First-principles data

With DFT (r2SCAN), we obtain for marcasite cobalt disulfide an electric field gradient Vzz at Co of 2.08 ×10²¹ V/m², a ηQ(Co) of 0.69, a magnitude of the Co quadrupole coupling constant of 21.1 MHz, a position of the highest-frequency peak in the cobalt NQR spectrum of 4.29 MHz, an electric field gradient Vzz at S of 17.4 ×10²¹ V/m² and a ηQ(S) of 0.19. With r2SCAN shifted to the HSE06 gap, we obtain for orthorhombic RhSbO₄ (Imma, no. 74) a refractive index in the long-wavelength limit of 2.14, an ε∞ of 4.59, an optical constant n at 589 nm of 2.22, an optical birefringence (λ → ∞) of 0.101, a birefringence (λ = 589 nm) of 0.132 and an Abbe value of 19. With DFT (r2SCAN), we obtain for Ni3Ga2Te2 (R-3m) a nearest-neighbour Ni–Ga distance of 2.46 Å, a distance between nearest nickel atoms of 2.46 Å, a nearest-neighbour Ni–Te distance of 2.50 Å and a nearest-neighbour Ga–Te distance of 3.14 Å. With DFT (r2SCAN), we obtain for monoclinic FePt₃Ga (C2/c, no. 15) an electric field gradient Vzz at Fe of -1.65 ×10²¹ V/m², an electric field gradient Vzz at Ga of -2.47 ×10²¹ V/m², a ηQ(Ga) of 0.80, a magnitude of the Ga quadrupole coupling constant of 10.2 MHz and a position of the highest-frequency peak in the gallium NQR spectrum of 5.63 MHz. With DFT (r2SCAN), we obtain for the (11-1) surface of Y2Rh2Si (C2/c) a r2SCAN molecular adsorption energy of CH₄ of -0.22 eV. With DFT (r2SCAN), we obtain for cubic Cr₃Co₂N (P4₁32, no. 213) a Cr 3d projected DOS at the Fermi level (states/eV per Cr atom) of 0.53, a Co 3d projected DOS at the Fermi level (states/eV per Co atom) of 0.38 and a N 2p projected DOS at the Fermi level (states/eV per N atom) of 0.11. With PET-OMat-S (machine-learned potential), we obtain for trigonal InBP₂ (P3m1, no. 156) a modulus of rigidity (Hill average) of 45.56 GPa, an aggregate Young's modulus Y (VRH) of 115.7 GPa, a C11 of 118.3 GPa, a C12 of 40.70 GPa, a C13 of 66.78 GPa and a C33 of 214.1 GPa. With PET-OMat-S (machine-learned potential), we obtain for HfTiCu (I4mm) (+3% uniaxial strain along [100], other dimensions held) a lowest q = 0 optical phonon frequency ν_opt (minus sign if imaginary) of 125.3 1/cm. Calculations on Ta2CrRu (P4/mmm) with DFT (r2SCAN) yield a B0 of 258 GPa. Calculations on tetragonal Hf₈Fe₃Ni (P422, no. 89) with PET-OMat-S (machine-learned potential) yield a lowest q = 0 optical phonon frequency ν_opt (minus sign if imaginary) of 60.51 1/cm. Calculations on monoclinic zinc iodate (P2₁, no. 4) with DFT (r2SCAN) yield an elastic stiffness constant C44 of 25.7 GPa, an elastic stiffness constant C55 of 26.3 GPa, an elastic stiffness constant C66 of 17.9 GPa, an elastic stiffness constant C15 of 0.6 GPa, an elastic stiffness constant C25 of -0.8 GPa and an elastic stiffness constant C35 of -1.6 GPa. With AM05, we obtain for trigonal WSi₅C₆ (P3m1, no. 156) a density of states N(E) averaged over approximately EF ± 0.4 eV of 0.183 states/eV per atom.